A S substitutional on Si ($\mathrm{S_{Si}}$) in amorphous Si$_{0.3333}$O$_{0.6667}$ (averaged over sites) was studied in HSE06 hybrid DFT (remark: this method failed its lab check; a learned potential made the glass; HSE06 spreads holes too much in silica), where its effective Hubbard correlation energy U of the defect in the +1 charge state equals -1.06 eV and its effective Hubbard correlation energy U of the defect in the 0 charge state equals 3.56 eV.
orthorhombic Sc$_{2}$HfCo$_{2}$ (No. 65) was studied in r2SCAN meta-GGA, where its electronic DOS at the Fermi energy equals 0.50 per eV per atom.